Simulation summary

compound; symmetry; case; functional; remark; result
Sc4GaTeSe2; P2/m; -; r2SCAN; metallic, and in good metals electrons carry most of the heat; "bulk over shear modulus 1.74; longitudinal sound speed 5.09 km/s; transverse sound speed 2.91 km/s; mean sound speed 3.23 km/s; Debye temperature 343 K; minimum lattice thermal conductivity 0.77 W/(m K)"
La6P2Te3S(11-2); C2/m; terminated by 3 La, with P2Te3S beneath; r2SCAN+rVV10; -; work function 2.72 eV
LaAl3O6; C2/c; electrons; HSE06 + SOC; -; "Seebeck coefficient at 300 K (doping 1e+18 per cm³) -389 μV/K; Seebeck coefficient at 300 K (doping 1e+19 per cm³) -193 μV/K; Seebeck coefficient at 300 K (doping 1e+20 per cm³) -68 μV/K"
NaSbSe2; C2/m; -; r2SCAN; -; volume 25.7 Å³ per atom
BiHfGe2O8; I-4m2; -; r2SCAN; -; bulk modulus 181 GPa
Ca3BN3; P4/mmm; v(Ca) defect, 2h site at (0.5, 0.5, 0.28), under the most favorable growth conditions for the defect; r2SCAN with HSE06 band edges; -; formation energy with Fermi level in mid gap 2.05 eV
MgHgCd2Te4; I-42m; -; HSE06; -; calculated band gap 1.60 eV
Sr3Al3NbSi2O14; P321; -; r2SCAN; -; "powder d 0.58 pm/V; largest d with pump and harmonic polarised alike 0.84 pm/V; Miller ratio 0.062 pm/V"